First-principles data

At the Boltzmann equation in r2SCAN+U level, Pb8Ti8O23 [Pm] shows an average phonon linewidth-to-frequency ratio at 300 K from the Boltzmann transport equation with r2SCAN+U of 4.11 %. At the Boltzmann equation in r2SCAN+U level, cubic nickel monoxide (temperature: 300) shows an average phonon linewidth-to-frequency ratio at 300 K from the Boltzmann transport equation with r2SCAN+U of 1.29 % and a wave-like tunneling fraction of the lattice thermal conductivity at 300 K from the Boltzmann transport equation with r2SCAN+U of 0.33 %. According to Boltzmann equation in r2SCAN+U, VMg₄O₅ [P-3m1] (temperature: 300) has an average phonon linewidth-to-frequency ratio at 300 K from the Boltzmann transport equation with r2SCAN+U of 0.69 %.